First-principles data

Calculations on Ru3 Sb1 [P63/mmc] with r2SCAN yield a density of 11.67 g/cm³, an energy above competing phases of 336 meV/atom, a cohesive energy of 5.13 eV/atom and a states at Fermi level of 0.97 per eV per atom. Calculations on amorphous As10Se76S14 with r2SCAN+rVV10 (remark: a learned potential made the glass) yield a density of 3.943 g/cm³, a Young's modulus of 12.103 GPa, a mean coordination of 2.100, a mean bond length of 2.340 Å and a formation energy of 0.071 eV/atom. With r2SCAN+rVV10, we obtain for amorphous In–Zn–Ga–Sn–O (26.9 at.% In, 6.5 at.% Zn, 4.5 at.% Ga, 2.9 at.% Sn and 59.3 at.% O) (remark: a learned potential made the glass) a density of 6.56 g/cm³. Calculations on K1 Pt4 Y1 [R-3m] with r2SCAN yield a density of 13.05 g/cm³, an energy above competing phases of -1 meV/atom, a cohesive energy of 5.39 eV/atom and a states at Fermi level of 0.59 per eV per atom. Calculations on amorphous Si61Y39 oxynitride with 29% N with r2SCAN+rVV10 (remark: a learned potential made the glass) yield a density of 3.855 g/cm³, a Young's modulus of 114.781 GPa, a mean coordination of the cations of 5.026, a mean bond length of 2.023 Å and a formation energy of -2.739 eV/atom. Calculations on H2 Rb1 Sn1 [C2] with r2SCAN yield a density of 2.917 g/cm³, a mean distance to the nearest neighbour of 2.074 Å, a lattice constant a of 12.75 Å, a lattice constant b of 5.536 Å, a lattice constant c of 8.749 Å and a β of the conventional cell of 130.5 °. With r2SCAN+rVV10, we obtain for Hf1 Mg1 Se3 [R-3] a density of 6.17 g/cm³, an energy above competing phases of 56 meV/atom and a cohesive energy of 4.78 eV/atom. Calculations on Co1 Mn1 Na1 Rb1 Se3 [P-1] with r2SCAN yield a density of 4.08 g/cm³, an energy above competing phases of 37 meV/atom and a cohesive energy of 3.44 eV/atom.